{"compound": "IrRh2Co2Ni3", "space_group": "Fmmm", "method": "r2SCAN", "remark": "another spin order may be lower", "magnetic moment [μB per formula unit]": 8.79}
{"compound": "Ti6Si2B", "space_group": "P-62m", "method": "PBEsol", "total moment μ_tot [μB per formula unit]": 0.00}
{"compound": "RbBaHgBi", "space_group": "F-43m", "method": "r2SCAN", "magnetic moment [μB/formula unit]": 0.00}
{"compound": "iron platinum", "space_group": "P4/nmm", "method": "MS-PBEl", "remark": "doubtful: it relaxed to a cell whose proportions differ from the given one's by over 8%", "magnetic moment [μB/formula unit]": 3.36}
{"compound": "Sr10O(PO4)6", "space_group": "P3", "method": "r2SCAN", "total spin moment per formula unit [μB]": 0.00}
{"compound": "K4GeO3(NH2)2", "space_group": "P21/c", "method": "r2SCAN", "magnetic moment [μB per formula unit]": 0.00}
{"compound": "Tl2Cu3(SeO3)4", "space_group": "P-1", "method": "r2SCAN+U", "magnetic moment per formula unit [μB]": 0.00}
{"compound": "RbEuBi", "space_group": "P4/nmm", "method": "r2SCAN+rVV10", "remark": "the magnetic order is undecided", "total moment μ_tot [μB per formula unit]": 7.00}
{"compound": "FeIn2GaTe4", "space_group": "C2", "method": "r2SCAN+rVV10", "total spin moment per formula unit [μB]": 0.00}
{"compound": "Cu4NiPt4IrTe11I4", "space_group": "C2/m", "method": "r2SCAN+rVV10", "total spin moment [μB/formula unit]": 0.00}
{"compound": "Mn2GaN", "space_group": "P6_3/mmc", "method": "PBEsol", "net moment [μB/formula unit]": 0.00}
{"compound": "Zr5HgCdPbB8", "space_group": "P3m1", "method": "r2SCAN", "total magnetic moment [μB per formula unit]": 0.00}
{"compound": "V2WO7", "space_group": "P2_1", "method": "r2SCAN+U+rVV10", "net moment [μB/formula unit]": 2.0}
{"compound": "Pt2GaAl3", "space_group": "Pn-3m", "method": "r2SCAN+rVV10", "magnetic moment [μB per formula unit]": 0.00}
{"compound": "Ca2AlSiI", "space_group": "R3m", "method": "r2SCAN+rVV10", "total spin moment per formula unit [μB]": 0.00}
{"compound": "zirconium nitride fluoride", "space_group": "R-3m", "method": "r2SCAN", "net moment [μB/formula unit]": 0.00}
{"compound": "LaPdMnGe2", "space_group": "I-4m2", "method": "HISS", "magnetic moment per formula unit [μB]": 4.35}
{"compound": "Tl2InTaS5", "space_group": "I4/m", "method": "r2SCAN", "magnetic moment per formula unit [μB]": 0.00}
{"compound": "CuZn2AlPo4", "space_group": "I-42m", "method": "r2SCAN+rVV10", "magnetic moment per formula unit [μB]": 0.00}
{"compound": "Zn2Sc2O5", "space_group": "P21", "method": "r2SCAN", "magnetic moment [μB/formula unit]": 0.00}
{"compound": "Cs2MnP2O7", "space_group": "Pmmn", "method": "r2SCAN+U", "magnetic moment per formula unit [μB]": 0.00}
{"compound": "CsNpWO6", "space_group": "Imma", "method": "r2SCAN+U", "total magnetic moment [μB/formula unit]": 0.00}
{"compound": "KCuCoSe2", "space_group": "Cccm", "method": "PBE", "total spin moment per formula unit [μB]": 0.00}
{"compound": "NiF2", "space_group": "P-3m1", "method": "r2SCAN+U+rVV10", "remark": "the magnetic order is undecided", "net magnetic moment [μB/formula unit]": 2.00}
{"compound": "RbC4O4N3H2", "space_group": "P-1", "method": "r2SCAN", "total spin moment per formula unit [μB]": 0.00}
{"compound": "mercuric bromoiodide", "space_group": "Pna2_1", "method": "r2SCAN+rVV10", "total magnetic moment [μB/formula unit]": 0.00}
{"compound": "Ca2ZrTiGe2O10", "space_group": "P-1", "method": "r2SCAN", "net moment [μB/formula unit]": 0.00}
{"compound": "CsLiIrF6", "space_group": "P312", "method": "r2SCAN", "total magnetic moment per formula unit [μB]": 1.00}
{"compound": "Tl2(CN2)3", "space_group": "R-3c", "method": "HSE06", "total spin moment per formula unit [μB]": 0.00}
{"compound": "(NH4)6Rb3Mg7Ru2F27", "space_group": "R-3", "method": "HSE06", "magnetic moment [μB per formula unit]": 0.00}
{"compound": "CaMg3GeN4", "space_group": "Cm", "method": "r2SCAN", "magnetic moment per formula unit [μB]": 0.00}
{"compound": "Rh2FeSn", "space_group": "I4/mmm", "method": "r2SCAN", "total magnetic moment [μB/formula unit]": 4.1}